At the GGA-PBE level, monoclinic NbW2Al8 (C2/m, #12) shows a volume of the conventional unit cell of 340.8 Å³, a number of formula units Z of 2 and a volume per atom of 15.49 Å³. At the HSE06+D3 level, tetragonal XeF4 (I4/m, #87) shows a volume of the conventional unit cell of 169.8 Å³ and a number of atoms in the cell of 10. At the r2SCAN+rVV10 level, Ca2Ga2O5 (Ima2) shows a volume of the conventional unit cell (36 atoms) of 430.9 Å³. According to r2SCAN+D4, triclinic GeBrCl4 (P1, #1) has a volume of the conventional unit cell (12 atoms) of 368.5 Å³ and a volume per atom of 30.71 Å³. According to r2SCAN meta-GGA, triclinic Ba3WO6 (P-1, #2) has a volume of the conventional unit cell of 347.8 Å³ and a number of atoms in the cell of 20. At the r2SCAN meta-GGA level, triclinic Ba11SrLu23AgO48 (P1, #1) shows a volume of the conventional unit cell of 1252 Å³ and a number of formula units Z of 1. According to HSE06+D3, α-Pt2Si has a volume of the conventional unit cell (Z = 2) of 88.50 Å³. At the BEEF-vdW level, Pt3In (P63/mmc) shows a volume of the conventional unit cell of 136.2 Å³ and a number of formula units Z of 2. At the r2SCAN meta-GGA level, monoclinic CsFeVSe3 (P21/m, #11) shows a volume of the conventional unit cell of 315.8 Å³, a number of atoms in the cell of 12 and a volume per atom of 26.32 Å³. According to revPBE, tetragonal CuAgCl2 (P-4m2, #115) has a volume of the conventional unit cell of 97.66 Å³ and a number of formula units Z of 1. At the r2SCAN+SOC level, rhombohedral Ag2TiCl6 (R-3, #148) shows a volume of the conventional unit cell (hexagonal axes) of 636.0 Å³ and a number of atoms in the cell of 27. According to GGA-PBEsol, monoclinic Mo3RuCN (C2, #5) has a volume of the conventional unit cell of 141.2 Å³, a number of atoms in the cell of 12 and a volume per atom of 11.77 Å³.